Simulation summary

Task: estimate the PBEsol result for RbAlSe2 [Ama2].
Answer: volume of the unit cell 555.8 Å³ and number of formula units Z 4

Task: estimate the PBEsol+U result for LaInO [P4/nmm].
Answer: volume of the unit cell (Z = 2) 138.2 Å³ and volume per atom 23.03 Å³

Q: What does PET-OMAD-S (machine-learned potential) give for Mo6AlPt [Pm-3]?
A: The volume of the unit cell (Z = 1) is 120.4 Å³ and the volume per atom is 15.05 Å³.

Task: estimate the PET-MAD-S 1.6 (machine-learned potential) result for chalcopyrite AgGaS2 [I-42d].
Answer: volume of the unit cell (16 atoms) 344.7 Å³